Simulation summary

[r2SCAN] W3Ge2Si4 (C2/m): unit cell volume = 251.5 Å³, number of formula units Z = 2, volume per atom = 13.97 Å³
[r2SCAN] ordered Hf0.5Zr0.5O2 (I4_1/a): unit cell volume (24 atoms) = 268.7 Å³
[PBE] ordered Mg0.5Cd0.25Zn0.25O (P4mm): unit cell volume (8 atoms) = 88.27 Å³, volume per atom = 11.03 Å³
[HISS] Np3Tl (Pm-3m): unit cell volume = 122.4 Å³, number of formula units Z = 1
[HISS] Sc4SbTe4 (C2/m): unit cell volume (Z = 2) = 498.6 Å³
[PBE] MgTe (F-43m): unit cell volume (8 atoms) = 275.5 Å³
[PBEsol] CaPtGa6 (P4/mmm): unit cell volume = 150.5 Å³, number of atoms in the cell = 8, volume per atom = 18.81 Å³
[optB86b-vdW] HfCoGa5 (P4/mmm): unit cell volume (7 atoms) = 110.4 Å³